* TiV<sub>4</sub>Mo [F-43m]: OFR2 mean density of states in a window of roughly ±0.2 eV centred on E<sub>F</sub> 1.678 states/eV per atom
* Sr3CuAg [C2/m]: DFT-r2SCAN ω<sub>p</sub> 2.70 eV, RMS Fermi velocity 3.89 ×10⁵ m/s, λ × ρ<sub>0</sub> 28.0 ×10⁻¹⁶ Ω m², minimum plasma frequency 2.18 eV, maximum plasma frequency 3.11 eV, ρ<sub>0λ</sub> along the best axis 21.8 ×10⁻¹⁶ Ω m²
* RbGaPaCl<sub>6</sub> [P-31c]: r2SCAN+rVV10 opposite-spin valence band edge below the VBM 2.02 eV, fully spin-polarised energy range at the bottom of the conduction band 0.30 eV
* CaAg<sub>2</sub>GeSe<sub>4</sub> [P-42m]: AFQMC on cohesion (with the RPA's size correction) AFQMC cohesive energy 3.388 eV per atom, relative correlation contribution to the cohesive energy 43 %